[r2SCAN] LiBa₂C₃F(111) in P4/mbm, tetragonal: surface energy γ = 0.56 J/m²
[LDA] CoCuAuNi₂ in P4mm, tetragonal, -0.8% biaxial strain in the (001) plane: mean density of states in a window of roughly ±0.2 eV centred on EF = 1.021 states/eV per atom, near-EF spin polarization = -54.84 %, largest on-site spin moment = 1.673 μ_B